First-principles data

* C16H15CdClN2O2S (P-1): r2SCAN+rVV10 bulk modulus 14 GPa
* Y4V3GaO12 (P-1): r2SCAN meta-GGA density of states within about 0.4 eV of the Fermi level 0.328 states/eV per atom, spin polarisation near the Fermi level 100 %, largest spin moment on one atom 1.881 μB
* CdCaO$_{2}$ (Pmma): HSE06, of the electrons alone, at long wavelengths birefringence 0.104, refractive index 1.898
* Mo$_{2}$O$_{11}$P$_{2}$ (Pnma), F$_{\mathrm{O}}$, Wyckoff 4c, x = 0.05, y = 0.25, z = 0.08: HSE06 hybrid DFT transition level above valence band (+1/0) 2.52 eV, transition level below conduction band (+1/0) 1.70 eV
* GeC (P3m1), at 6 GPa: HSE06 hybrid DFT mean electron effective mass 0.45 m_e
* ZnCdSi$_{2}$P$_{4}$ (I$\bar{4}$), Li$_{\mathrm{Cd}}$, in the growth regime where the defect forms most readily: r2SCAN with HSE06 band edges formation energy with Fermi level at valence band top (charge 0) 1.35 eV, formation energy with Fermi level at valence band top (charge -1) 1.39 eV
* Ir$_{2}$La$_{6}$O (P2$_{1}$/c): r2SCAN meta-GGA resistivity times mean free path along worst axis 46.7 ×10⁻¹⁶ Ω m²
* MgCdSSe (Pm), (010) surface, 10.4 Å film: mBEEF computed band gap 2.77 eV
* Nb2TaZrGe2 (P4mm, tetragonal): PET-OMat-S (machine-learned potential) shear modulus (Hill average) 51.62 GPa, Young's modulus (Hill average) 140.0 GPa, elastic constant C11 205.3 GPa, elastic constant C12 193.0 GPa, elastic constant C13 83.55 GPa, elastic constant C33 327.8 GPa
* Hg$_{3}$Se$_{2}$Br$_{2}$ (C2/m): r2SCAN+rVV10 shear modulus 8.6 GPa, Young's modulus 23.3 GPa, Poisson ratio 0.35, density 7.55 g/cm³, hydrostatic bulk modulus 25.2 GPa, universal anisotropy index 1.1; vs measured: density 7.24 g/cm³ (powder)
* Al$_{2}$SeO$_{6}$ (Pnnm), electrons in the conduction band: HSE06 with spin–orbit coupling highest power factor over relaxation time (300 K) 9.0 ×10¹⁰ W/(m K² s), highest power factor over relaxation time (600 K) 20 ×10¹⁰ W/(m K² s), highest power factor over relaxation time (900 K) 27 ×10¹⁰ W/(m K² s)
* calcium zirconium oxide (R3c): r2SCAN0 computed band gap 7.25 eV
* Ti2Ni2AlSb (I-42d): r2SCAN meta-GGA field gradient Vzz (Ti) -1.73 ×10²¹ V/m², field gradient's asymmetry (Ti) 0.94, quadrupole coupling size (Ti) 10.3 MHz, highest NQR line (Ti) 2.00 MHz, field gradient Vzz (Ni) 3.48 ×10²¹ V/m², field gradient's asymmetry (Ni) 0.91
* SmPtGe2 (Immm): r2SCAN meta-GGA bulk modulus 121 GPa
* glassy Al–Hf–Si–O (25.6 at.% Al, 6.4 at.% Hf, 5.6 at.% Si and 62.4 at.% O): r2SCAN with HSE06's shift (remark: a learned potential made the glass) computed Tauc gap 5.933 eV, refractive index at 633 nm 1.732
* CoFeMg$_{2}$La$_{6}$ (R3m): r2SCAN meta-GGA plasma frequency 3.12 eV, rms Fermi velocity 3.22 ×10⁵ m/s, resistivity times mean free path 18.0 ×10⁻¹⁶ Ω m², lowest plasma frequency 3.07 eV, highest plasma frequency 3.15 eV, resistivity times mean free path along best axis 17.7 ×10⁻¹⁶ Ω m²
* Rb$_{2}$C$_{6}$O$_{4}$Br$_{2}$·2H$_{2}$O (P2$_{1}$/c), electrons in the conduction band: HSE06 with spin–orbit coupling (remark: The electrons are so heavy that they may hop rather than move in bands, which the calculation assumes) Seebeck coefficient at 300 K (doping 1e+18 per cm³) -738 μV/K, Seebeck coefficient at 300 K (doping 1e+19 per cm³) -539 μV/K, Seebeck coefficient at 300 K (doping 1e+20 per cm³) -340 μV/K, Seebeck coefficient at 300 K (doping 1e+21 per cm³) -132 μV/K
* Sn2ZrSe5Te (Cm): r2SCAN+D3(BJ) density 5.734 g/cm³, mean distance to the nearest neighbour 2.718 Å, lattice constant a 14.24 Å, lattice constant b 3.854 Å, lattice constant c 9.327 Å, β of the conventional cell 105.6 °
* β-W (110) grown on c-BN (110): r2SCAN+rVV10 (remark: this method failed a lab check: work of separation) work of separation 2.98 J/m²
* CuAu-ordered CuInS2 (P-4m2): r2SCAN with spin–orbit coupling (remark: The undoped crystal's own electrons and holes change the coefficient by 10 μV/K or more up to 10¹⁹ per cm³ at 600 K and up to 10²⁰ at 900 K, and the second set's often at heavier doping and lower temperature too. Those values, of which some even have their sign reversed, hang on the gap, and on giving electrons and holes the same relaxation time. r2SCAN usually makes a gap too narrow. HSE06 gives these bands a gap of 1.12 eV) undoped conductivity over relaxation time (300 K) 0.0051 ×10¹⁸ per Ω m s, undoped conductivity over relaxation time (600 K) 0.26 ×10¹⁸ per Ω m s, undoped conductivity over relaxation time (900 K) 1.1 ×10¹⁸ per Ω m s
* YVO$_{4}$ (100)–Re (0001) interface: r2SCAN+rVV10 (remark: this method failed a lab check: a work of adhesion's change between two substrates) work of separation 1.00 J/m², work of adhesion (at most twice the metal's surface energy) 1.00 J/m², contact angle 133 degrees
* alpha-zinc thioaluminate, N$_{\mathrm{S}}$: r2SCAN with HSE06 band edges (remark: further charges may be stable) transition level above valence band (0/-1) 0.69 eV, transition level below conduction band (0/-1) 2.74 eV
* IrPdGe4 (P4/mmm): PBEsol+DMFT largest lasting moment of a d shell in the paramagnet 0.014 μB, largest instantaneous moment of a d shell 0.788 μB, mass enhancement of the quasiparticles 1.004
* Si$_{3}$CCl$_{8}$ (P$\bar{1}$): r2SCAN+rVV10 formation energy -1.25 eV/atom
* RuTi$_{3}$S$_{6}$ (R$\bar{3}$): HSE06 hybrid DFT computed band gap 0.00 eV
* Ga$_{2}$Zn$_{2}$Au$_{3}$ (C2/m): r2SCAN meta-GGA quadrupole coupling size (Ga) 13.0 MHz, highest NQR line (Ga) 6.86 MHz
* Mn$_{3}$IBr$_{7}$ (Cm): r2SCAN+U+rVV10 field gradient Vzz (I) -10.1 ×10²¹ V/m², field gradient's asymmetry (I) 0.09, quadrupole coupling size (I) 167 MHz, highest NQR line (I) 50.1 MHz
* V$_{3}$Si/ZnS (001) Schottky contact: r2SCAN with HSE06 band edges (remark: this method failed a lab check: a barrier's change between two contacts on one III–V crystal; this method failed a lab check: a barrier's change between two nitrides or other such compounds on Si or Ge) electron barrier 1.37 eV, hole barrier 1.99 eV
* CaF$_{2}$ (110)–Co (0001) interface: r2SCAN+rVV10 (remark: this method failed a lab check: a work of adhesion's change between two substrates) work of separation 0.53 J/m², work of adhesion (at most twice the metal's surface energy) 0.53 J/m², contact angle 142 degrees
* ScAgLi$_{2}$F$_{6}$ (R3): r2SCAN meta-GGA electron mass (in the ab plane) 0.67 m_e, electron mass (along c) 0.68 m_e
* RbSbS2 (P-1), P substituting for S (site 3 of 4), 1 in 16: DD-RSH-CAM computed gap between filled and empty levels 1.670 eV, net spin moment of the cell 1 μB, largest spin moment on one atom 0.463 μB
* Cu$_{5}$La$_{4}$As$_{8}$ (Amm2): r2SCAN meta-GGA mean Bader charge (La) 1.60 e, mean Bader charge (Cu) 0.10 e, mean Bader charge (As) -0.86 e